Simulation summary

B3 Nd1 O6 (Pbcn, #60) | r2SCAN meta-GGA | frequency of the highest-intensity Raman-active mode above 50 cm⁻¹: 421 1/cm | scattering efficiency S of the strongest band at Raman shifts above 50 cm⁻¹: 10.2 10⁻⁹ per cm and steradian | combined scattering efficiency of all Raman peaks above 50 cm⁻¹ (longitudinal optical phonons omitted): 138.5 10⁻⁹ per cm and steradian | fraction of the total integrated Raman intensity in the strongest peak: 7 % | highest zone-centre vibrational wavenumber excluding the longitudinal-optical (LO) shift: 1605 1/cm